Computed values

MgHPO3·6H2O [R3, No. 146] / r2SCAN+rVV10 / formation energy relative to the convex hull 7 meV per atom / crystal binding energy relative to isolated atoms 3.94 eV atom⁻¹ / density ρ 1.77 g cm⁻³
TlBe2CrF8 [R-3] / r2SCAN+U / formation energy relative to the convex hull 13 meV per atom / density ρ 4.41 g cm⁻³ / energy of formation including the spin-orbit interaction -3.091 eV atom⁻¹
CrNiF6 [R-3, No. 148] / r2SCAN+U / formation energy relative to the convex hull 0.0 meV per atom / density ρ 3.99 g cm⁻³
Cs3La3ZrSe8 [R-3m] / r2SCAN+rVV10 / formation energy relative to the convex hull 35 meV per atom / crystal binding energy relative to isolated atoms 4.81 eV atom⁻¹ / density ρ 4.70 g cm⁻³
CdYCsSe3 [Cmcm, No. 63] / r2SCAN+rVV10 / formation energy relative to the convex hull 0.0 meV per atom / crystal binding energy relative to isolated atoms 4.04 eV atom⁻¹ / density ρ 5.09 g cm⁻³; vs expt.: density 5.114 g/cm³ (orthorhombic, 153 K, calculated from X-ray cell)
C5H9NO2PbS [P21] / r2SCAN+rVV10 / formation energy relative to the convex hull 123 meV per atom / crystal binding energy relative to isolated atoms 4.41 eV atom⁻¹ / density ρ 3.20 g cm⁻³ / energy of formation including the spin-orbit interaction -0.385 eV atom⁻¹
Cs4P2S9 [C2/c, No. 15] / r2SCAN+rVV10 / formation energy relative to the convex hull 0.0 meV per atom / crystal binding energy relative to isolated atoms 3.50 eV atom⁻¹ / density ρ 3.19 g cm⁻³
InGeIBr4 [C2/m, No. 12] / r2SCAN+rVV10 / formation energy relative to the convex hull 99 meV per atom / crystal binding energy relative to isolated atoms 2.68 eV atom⁻¹ / density ρ 3.98 g cm⁻³ / energy of formation including the spin-orbit interaction -0.658 eV atom⁻¹